With rigid-ion Morse (force field), we obtain for Ba₂SrTi₃O₉ in P3m1 (remark: doubtful) a cell volume V (Z = 1) of 188.7 Å³. With PET-MAD-S 1.6+D3(BJ) (machine-learned potential), we obtain for WMoSe₃Te in Pmc2₁ a cell volume V of 263.0 Å³ and a number of atoms in the cell of 12. With PBEsol, we obtain for NaBrF₄ in I4̄ (remark: doubtful) a cell volume V (Z = 2) of 240.9 Å³ and a volume per atom of 20.07 Å³. Calculations on HfTiO4 in P-421m with PBE yield a cell volume V (12 atoms) of 141.0 Å³.